Simulation summary

Within MS2, HfPdGe [P63mc, #186] is found to have a unit-cell volume of 102.1 Å³ and a number of atoms in the cell of 6.

Within r2SCAN meta-GGA, Ca3Er2PuN6 [C2/m] is found to have a unit-cell volume (Z = 2) of 344.4 Å³.

Within r2SCAN meta-GGA, Hf4V [C2/m, #12] is found to have a unit-cell volume (10 atoms) of 209.6 Å³.

Within r2SCAN meta-GGA, HfNi2Zn [Fm-3m, #225] is found to have a unit-cell volume (16 atoms) of 217.0 Å³.

Within MS-PBEl, Cd3SbBr3 [Pm, #6] is found to have a unit-cell volume of 275.3 Å³ and a number of atoms in the cell of 7.

Within DFT (PBEsol), strontium zirconium oxide [Pnma, #62] is found to have a unit-cell volume of 273.2 Å³ and a number of formula units Z of 4.

Within r2SCAN meta-GGA, Mg4ZrSnO8 [P2/m, #10] is found to have a unit-cell volume of 157.8 Å³ and a number of formula units Z of 1.

ZnAlSbTe [R3m, #160] was studied in r2SCAN+rVV10, where its unit-cell volume (hexagonal axes) equals 344.3 Å³ and its number of formula units Z equals 3.

PtOF2 [Pca21, #29] was studied in r2SCAN+D3(BJ), where its unit-cell volume equals 182.4 Å³ and its number of formula units Z equals 4.

Within SevenNet-l3i5 (machine-learned potential), Co8Cu [I4/mmm] is found to have a unit-cell volume of 197.5 Å³, a number of atoms in the cell of 18 and a volume per atom of 10.97 Å³.

CaLaAl2O5F [Pmma] was studied in r2SCAN meta-GGA, where its unit-cell volume (20 atoms) equals 211.6 Å³.

HfW2SiC4 [P3m1, #156] was studied in vdW-DF3-opt1, where its unit-cell volume (8 atoms) equals 103.9 Å³ and its volume per atom equals 12.99 Å³.

Within B1WC, Be3ZnTe2S2 [Cmm2, #35] is found to have a unit-cell volume (Z = 2) of 306.1 Å³.

BaSrNiWO6 [F-43m, #216] was studied in r2SCAN+U, where its unit-cell volume equals 511.6 Å³ and its number of formula units Z equals 4.

Within r2SCAN meta-GGA, SrCaAu [I4mm, #107] is found to have a unit-cell volume of 195.0 Å³, a number of formula units Z of 2 and a volume per atom of 32.50 Å³.

Within LAK, Hf3Si2 [P4/mbm] is found to have a unit-cell volume (10 atoms) of 183.9 Å³.